r2SCAN+rVV10 run on CrSbS3 [Pnma], at 600 K finished: median phonon group velocity (heat-carrying modes, minimum-κ direction) = 1.6 km/s, median relaxation time of heat-carrying phonons along the lowest-κ direction = 11 ps
r2SCAN meta-GGA run on RuNb2Ta [No. 123] finished: unscreened intraband plasma energy = 5.59 eV, minimum Drude plasma frequency over polarization directions = 4.80 eV, energy of the lowest plasmon mode = 14.45 eV, plasmonic quality factor −ε1/ε2 at 633 nm = 0.10, solar absorptance αs (opaque) = 35 %, visible transmittance T_vis at a film thickness of 10 nm = 17 %
HSE06 with spin–orbit coupling run on SnAu3P7 [No. 11] finished: thermoelectric power of the undoped crystal at 300 K = -158 μV/K, thermoelectric power of the undoped crystal at 600 K = -91 μV/K, thermoelectric power of the undoped crystal at 900 K = -58 μV/K
r2SCAN+rVV10 run on SnIn2HgBr4 [No. 12] finished: CBM effective mass = 0.34 mₑ
r2SCAN+U run on åkermanite-type CoBa2Ge2O7 finished: germanium 4p occupation number per atom = 1.0, germanium 4p band centre (filled states only, valence band top at zero) = -4.66 eV, oxygen 2p occupation number per atom = 5.2, oxygen 2p band centre (filled states only, valence band top at zero) = -3.03 eV
PET-OMAD-S (machine-learned potential) run on Mg2AsN3 [No. 36] finished: Voigt–Reuss–Hill shear modulus = 66.60 GPa, polycrystalline Young's modulus (Hill) = 171.3 GPa, ν_VRH = 0.286, polycrystalline longitudinal sound velocity = 7.688 km/s, aggregate shear-wave velocity VS = 4.209 km/s, Debye temperature ΘD from the average sound velocity = 607.1 K
r2SCAN meta-GGA run on SnCuPt2 [No. 59] finished: Cu-site Vzz = 1.50 ×10²¹ V/m², EFG asymmetry parameter η at the Cu site = 0.32, Cu quadrupolar coupling magnitude = 8.00 MHz, highest ν_NQR(Cu) = 4.07 MHz, Sn-site Vzz = 2.97 ×10²¹ V/m², EFG asymmetry parameter η at the Sn site = 0.78
SevenNet-0 (machine-learned potential) run on TaNbWMo [P4mm] finished: compression modulus = 238 GPa
r2SCANh run on AgMg2GaS4 [I-42m] finished: formation energy from the elements = -1.18 eV per atom
r2SCAN meta-GGA run on Ta5NbMo4 [P4/mmm] finished: 400–700 nm absorption cross section per volume of a sphere in water in the small-particle limit = 13 μm²/μm³, 700–1350 nm absorption cross section per volume of a sphere in water in the small-particle limit = 4.4 μm²/μm³
r2SCAN meta-GGA run on Ga2PdCo [No. 123] finished: 400–700 nm absorption cross section per volume of a sphere in water in the small-particle limit = 17 μm²/μm³, 700–1350 nm absorption cross section per volume of a sphere in water in the small-particle limit = 9.7 μm²/μm³
HSE06 hybrid DFT run on HfSe2S [No. 11] finished: calculated energy band gap = 1.24 eV